compound  symmetry  case  method  remark  result
ordered SrHf0.5Zr0.5O3  Pm, No. 6  -  SevenNet-0 (machine-learned potential)  -  lowest optical phonon at the zone centre (negative if imaginary) 32.08 cm⁻¹
InBr2  Pnna  -  r2SCAN and r2SCAN+rVV10  -  highest polar longitudinal frequency 248 cm-1
Sr3Al2As3P  C2, No. 5  -2.4% uniaxial strain along [100]  PET-OMat-S (machine-learned potential)  -  energy relative to the unstrained cell 3.503 meV/atom; uniaxial stress, positive in tension -1.714 GPa
La2Ge2Se  R-3m  at 4 GPa  r2SCAN  without LO-TO splitting  highest zone-center phonon 194 cm-1
Zr2TaRu3  Cmmm, No. 65  99Ru Mössbauer resonance  r2SCAN  -  mean isomer shift against Ru metal -0.05 mm/s
Sr2Fe2(PO4)3F2  P-1, No. 2  -  r2SCAN+U  -  magnetic moment 0.00 μB/atom
MnSnS4  P2/m, No. 10  -  r2SCAN+rVV10  -  hole density of states mass 3.5 m_e; effective density of valence states at 300 K 1.7e+20 per cm³; distance to the next valence band of its spin 0.06 eV
HoNi4P2  P42/mnm, No. 136  -  r2SCAN  metallic, and in good metals electrons carry most of the heat  bulk over shear modulus 2.18; longitudinal sound speed 5.87 km/s; transverse sound speed 3.13 km/s; mean sound speed 3.50 km/s; Debye temperature 448 K; minimum lattice thermal conductivity 1.2 W/(m K)